Simulation summary

When LuV2O6 (P-1, #2) is calculated with r2SCAN+U, the vibrational entropy (50 K) is 9.9 J/(mol K), the vibrational entropy (100 K) is 38.7 J/(mol K), the vibrational entropy (200 K) is 105.3 J/(mol K), the vibrational entropy (298 K) is 163.8 J/(mol K), the vibrational entropy (600 K) is 295.2 J/(mol K) and the vibrational entropy (1000 K) is 403.2 J/(mol K).

We ran r2SCAN on K3EuV2O8 (P21/m) and found that its vibrational entropy (50 K) is 39 J/(mol K), its vibrational entropy (100 K) is 120 J/(mol K), its vibrational entropy (200 K) is 259 J/(mol K), its vibrational entropy (298 K) is 363 J/(mol K), its vibrational entropy (600 K) is 574 J/(mol K) and its vibrational entropy (1000 K) is 743 J/(mol K).